DFT results

| Compound | Space group | Method | Volume-specific absorption cross-section σ_abs/V of a small sphere in H₂O (400–700 nm) [μm²/μm³] | Volume-specific absorption cross-section σ_abs/V of a small sphere in H₂O (700–1350 nm) [μm²/μm³] |
|---|---|---|---|---|
| AgGe4Te5 | I4/mmm | r2SCAN+rVV10 | 7.6 | 1.7 |
| IrPtSi2 | Pmc21 | r²SCAN | 7.8 | 5.7 |
| V2IrSi2 | P4/mbm | r²SCAN | 11 | 3.2 |
| Pd8In2Se | Immm | r²SCAN | 20 | 5.1 |
| LaMnRuGe2 | I-4m2 | r²SCAN | 15 | 4.6 |
| Y3Cu4Zn2 | C2/m | r²SCAN | 36 | 3.2 |
| Y6SnS4 | Cmcm | r²SCAN | 32 | 7.9 |
| TbIrIn | P-62m | r²SCAN | 15 | 5.5 |
| V4GaSiC2 | P-6m2 | r²SCAN | 13 | 5.3 |
| Hf4Ir7Ge6 | Im-3m | r²SCAN | 6.6 | 2.1 |
| Sc2PdSi3 | P6/mmm | r²SCAN | 14 | 5.0 |
| BaCa2Zn6 | P6/mmm | r²SCAN | 42 | 3.9 |